Compound & Method & Linear specific heat coefficient at the r2SCAN level [mJ/(mol K²)] \\
\hline
L10 PtZn & r2SCAN with the coupling to phonons & 1.14 \\